Computed values

Crystal	Symmetry	Functional	Result
Sr7Br2Cl12	P-6	r2SCAN+rVV10	electron mass (in the ab plane) 0.55 m_e; electron mass (along c) 0.48 m_e
Li3Bi2ScS6	C2/m	r2SCAN	electron mass (at 2° from the normal to the ab plane) 3.3 m_e; electron mass (across that direction) 0.34 m_e
CsNa2SbS4	I-42m	r2SCAN+rVV10	electron mass (in the ab plane) 1.3 m_e; electron mass (along c) 0.89 m_e
C16H17N3O2	No. 2	r2SCAN+rVV10	electron mass (at 11° from [1−1−1]) 2.0 m_e; electron mass (at 18° from [101]) 2.7 m_e; electron mass (at 13° from [01−1]) 5.1 m_e
YBaCsCl6	No. 163	r2SCAN+rVV10	electron mass (in the ab plane) 4.4 m_e; electron mass (along c) 30 m_e
ErKP4O12	No. 4	r2SCAN	electron mass (at 9° from the normal to the bc plane) 0.51 m_e; electron mass (along b) 0.54 m_e; electron mass (at 9° from c) 0.56 m_e
ScIBr2	No. 12	r2SCAN+rVV10	electron mass (at 13° from [101]) 1.4 m_e; electron mass (along b) 1.6 m_e; electron mass (at 12° from [10−1]) 3.2 m_e
Na4SiO4	No. 2	r2SCAN	electron mass (at 17° from [1−10]) 0.47 m_e; electron mass (at 3° from [110]) 0.49 m_e; electron mass (at 17° from the normal to the ab plane) 0.50 m_e
CaAl2SiO6	C2	r2SCAN	electron mass (at 10° from a) 0.42 m_e; electron mass (along b) 0.47 m_e; electron mass (at 10° from the normal to the ab plane) 0.49 m_e
MoY2LiO6	No. 14	r2SCAN+U	electron mass (along b) 1.1 m_e; electron mass (at 22° from [101]) 3.9 m_e; electron mass (at 13° from [10−1]) 9.2 m_e
PtBa6S5	No. 12	r2SCAN+rVV10	electron mass (at 13° from the normal to the bc plane) 1.3 m_e; electron mass (at 13° from c) 2.0 m_e; electron mass (along b) 3.1 m_e
TcRbBr5	No. 15	r2SCAN+rVV10	electron mass (along c) 0.26 m_e; electron mass (along b) 16 m_e
CuY4O7	No. 12	r2SCAN	electron mass (along b) 0.89 m_e
NpO(PO4)	Pnma	r2SCAN	electron mass (along a) 2.2 m_e; electron mass (along b) 8.6 m_e
USc2Li3Se6	No. 12	r2SCAN	electron mass (along b) 0.45 m_e; electron mass (at 8° from a) 0.51 m_e; electron mass (at 8° from the normal to the ab plane) 0.77 m_e
AuZnCuF6	No. 15	r2SCAN	electron mass (at 9° from the normal to the ab plane) 4.1 m_e; electron mass (along b) 9.2 m_e; electron mass (at 9° from a) 33 m_e
CsSiBO4	Pna21	r2SCAN	electron mass (along b) 0.43 m_e; electron mass (along c) 0.45 m_e; electron mass (along a) 0.69 m_e
BaCN2	P3121	r2SCAN	electron mass (in the ab plane) 0.70 m_e; electron mass (along c) 0.78 m_e
Pu2Br3F2	C2/m	r2SCAN+rVV10	electron mass (at 24° from [101]) 6.0 m_e; electron mass (along b) 24 m_e
Rb2AgH3	Fmmm	r2SCAN+rVV10	electron mass (along a) 0.25 m_e; electron mass (along b) 0.68 m_e; electron mass (along c) 0.73 m_e
AlK3P2	No. 2	r2SCAN+rVV10	electron mass (at 31° from the normal to the bc plane) 0.34 m_e; electron mass (at 22° from [01−1]) 0.37 m_e; electron mass (at 14° from [101]) 0.40 m_e
WFe4Sr5O15	No. 12	r2SCAN+U	electron mass (at 16° from a) 0.56 m_e; electron mass (along b) 0.61 m_e; electron mass (at 16° from the normal to the ab plane) 1.5 m_e
Rb3LiPu2O9	P-3m1	r2SCAN	electron mass (in the ab plane) 2.8 m_e; electron mass (along c) 34 m_e
CaMgGe	Pnma	r2SCAN	electron mass (along c) 0.36 m_e; electron mass (along b) 0.50 m_e; electron mass (along a) 1.6 m_e
VPaO5	No. 15	r2SCAN	electron mass (at 5° from the normal to the bc plane) 2.2 m_e; electron mass (at 5° from c) 9.1 m_e; electron mass (along b) 13 m_e
WCoSrBaO6	No. 160	r2SCAN+U	electron mass (in the ab plane) 1.8 m_e; electron mass (along c) 2.1 m_e
Mg4Bi2O9	No. 165	r2SCAN	electron mass (in the ab plane) 0.35 m_e; electron mass (along c) 0.35 m_e
Cs2MgMnBr6	R-3m	r2SCAN+U+rVV10	electron mass (in the ab plane) 0.39 m_e; electron mass (along c) 1.6 m_e
Ga3Ca3N5	No. 2	r2SCAN	electron mass (at 11° from [1−1−1]) 0.25 m_e; electron mass (at 16° from [111]) 0.26 m_e; electron mass (at 15° from [1−11]) 0.30 m_e
Al2Zn3SeS5	No. 146	r2SCAN	electron mass (in the ab plane) 0.24 m_e; electron mass (along c) 0.25 m_e
K3AlP2O8	No. 12	r2SCAN	electron mass (along b) 0.48 m_e; electron mass (at 10° from the normal to the bc plane) 0.50 m_e; electron mass (at 10° from c) 0.54 m_e
Rb4Tb3NpS8	R-3m	r2SCAN+rVV10	electron mass (in the ab plane) 0.48 m_e; electron mass (along c) 0.72 m_e